At the r2SCAN level, Fe5Ir4 in I4/mmm shows an energy above the convex hull of 138 meV per atom, a cohesion energy of 5.81 eV per atom, a D(EF) of 0.76 per eV per atom, a γ_bare of 16.11 mJ/(mol K²), a D_calc of 14.65 g/cm3 and a formation energy with SOC of -0.060 eV per atom.
According to r2SCAN, Y2RuPd in P4/mmm has an energy above the convex hull of 0.0 meV per atom, a cohesion energy of 5.33 eV per atom, a D(EF) of 0.34 per eV per atom, a γ_bare of 3.24 mJ/(mol K²) and a D_calc of 7.83 g/cm3.
According to r2SCAN, Mg2Pd4BiSb in R-3m, rhombohedral has an energy above the convex hull of 53 meV per atom, a cohesion energy of 3.60 eV per atom, a D(EF) of 0.32 per eV per atom, a γ_bare of 5.92 mJ/(mol K²), a D_calc of 9.42 g/cm3 and a formation energy with SOC of -0.492 eV per atom.
According to r²SCAN+rVV10, La6Ru2PtCl3 in C2/m, monoclinic has an energy above the convex hull of 0.0 meV per atom, a cohesion energy of 5.43 eV per atom, a D(EF) of 0.35 per eV per atom, a γ_bare of 10.0 mJ/(mol K²), a D_calc of 6.66 g/cm3 and a formation energy with SOC of -1.355 eV per atom.
According to r2SCAN, Y3Rh2Pd in P4/mmm, tetragonal has an energy above the convex hull of 9 meV per atom, a cohesion energy of 5.44 eV per atom, a D(EF) of 0.55 per eV per atom, a γ_bare of 7.80 mJ/(mol K²) and a D_calc of 7.85 g/cm3.
According to r2SCAN, ScZr3P4 in P2/c has an energy above the convex hull of 22 meV per atom, a cohesion energy of 5.91 eV per atom, a D(EF) of 0.39 per eV per atom, a γ_bare of 7.44 mJ/(mol K²) and a D_calc of 4.96 g/cm3.
According to r2SCAN, YBi2IrO8 in Cmmm, orthorhombic has an energy above the convex hull of 100 meV per atom, a cohesion energy of 4.74 eV per atom, a D(EF) of 0.21 per eV per atom, a γ_bare of 5.9 mJ/(mol K²), a D_calc of 8.12 g/cm3 and a formation energy with SOC of -1.453 eV per atom.
According to r2SCAN, Ca3NTe in Pm-3m has an energy above the convex hull of 115 meV per atom, a cohesion energy of 3.87 eV per atom, a D(EF) of 0.31 per eV per atom, a γ_bare of 3.70 mJ/(mol K²), a D_calc of 3.82 g/cm3 and a formation energy with SOC of -1.200 eV per atom.
At the r²SCAN+rVV10 level, NbWS4 in Pm, monoclinic shows an energy above the convex hull of 14 meV per atom, a cohesion energy of 5.64 eV per atom, a D(EF) of 0.36 per eV per atom, a γ_bare of 5.10 mJ/(mol K²), a D_calc of 6.00 g/cm3 and a formation energy with SOC of -1.048 eV per atom.
According to r2SCAN, Ba3CaPd in Pm-3m, cubic has an energy above the convex hull of 58 meV per atom, a cohesion energy of 2.71 eV per atom, a D(EF) of 0.68 per eV per atom, a γ_bare of 8.00 mJ/(mol K²) and a D_calc of 3.66 g/cm3.
At the r2SCAN level, Nb2V3W in R-3m shows an energy above the convex hull of 0.0 meV per atom, a cohesion energy of 5.90 eV per atom, a D(EF) of 0.44 per eV per atom, a γ_bare of 6.18 mJ/(mol K²), a D_calc of 9.23 g/cm3 and a formation energy with SOC of -0.087 eV per atom.
At the r2SCAN level, La2Mg4NiPt in Amm2, orthorhombic shows an energy above the convex hull of 3 meV per atom, a cohesion energy of 3.61 eV per atom, a D(EF) of 0.55 per eV per atom, a γ_bare of 10.32 mJ/(mol K²), a D_calc of 5.69 g/cm3 and a formation energy with SOC of -0.470 eV per atom.